Q: What does DFT (r2SCAN) give for the (112) surface plane of BrCl10Cs4ISb2 (Cmmm) (a different cut)?
A: The work function is 4.48 eV.